First-principles data

rhombohedral Na8SnSi6O18 in R-3m | DFT-r2SCAN | electron Frohlich coupling: 3.39 | electron polaron binding: 190 meV | electron polaron mass: 1.0 m_e | hole Frohlich coupling: 12.6 | mean longitudinal polar phonon: 54 meV
rhombohedral Ca3Mg7Zn2 in R-3m | DFT-r2SCAN | volume: 25.4 Å³ per atom
tetragonal Ag9ZnIn2 in P4/mmm | DFT-r2SCAN | electrons per atom (filled shells, In 5p): 2.6 | band centre from the Fermi level (filled shells, In 5p): -3.37 eV
monoclinic CdSnAsP in Cc | HSE06 with spin–orbit coupling | undoped carriers of each sign (600 K): 4.4e+15 per cm³ | undoped carriers of each sign (900 K): 1.1e+17 per cm³
trigonal Bi2In4S9 in P-3c1 | DFT-r2SCAN | thermal expansion at 300 K (a): 8.5 ppm/K | thermal expansion at 300 K (b): 8.5 ppm/K | thermal expansion at 300 K (c): 13.4 ppm/K
tetragonal Zr4TiC4 in I4/m | PET-OMat-S (machine-learned potential) | shear modulus (Hill average): 126.0 GPa | Young's modulus (Hill average): 303.8 GPa | elastic constant C11: 334.6 GPa | elastic constant C12: 87.76 GPa | elastic constant C13: 79.21 GPa | elastic constant C33: 387.5 GPa
ScMgZrZn in F-43m | DFT-r2SCAN | nearest neighbours (Mg–Zr): 2.97 Å | nearest neighbours (Sc–Mg): 2.97 Å | nearest neighbours (Sc–Zn): 2.97 Å
tetragonal BaAl2Se4 in I4/m | r2SCAN+rVV10 | theoretical least direct gap: 3.14 eV
SrGe3S4 in Pm | DFT-r2SCAN | elastic constant (C46): -0.3 GPa
V3Ni in Pm-3n, V migration by the interstitial mechanism, path: the easiest | r2SCAN on a learned potential's paths | migration barrier: 0.12 eV
monoclinic Fe2Ni8In in C2/m | DFT-r2SCAN | nearest neighbours (Ni–Ni): 2.40 Å | nearest neighbours (Fe–Ni): 2.43 Å | nearest neighbours (Ni–In): 2.59 Å
triclinic ZnTaVO6 in P1, (001) plane strained biaxially by +3% | DFT-PBEsol | lowest optical phonon at the zone centre (negative if imaginary): 64.97 cm⁻¹ | mean electronic relative permittivity: 3.900 | long-wavelength refractive index (mean over directions): 1.975